ordered Nb0.5Ta0.5Co3 [P4/mmm, No. 123] by DFT-LDA → cell volume (8 atoms) 90.05 Å³, volume per atom 11.26 Å³
gold fluoride AuF2 [Cmce, No. 64] by HSE06+D3(BJ) → unit cell volume 193.9 Å³, number of atoms in the cell 12, volume per atom 16.16 Å³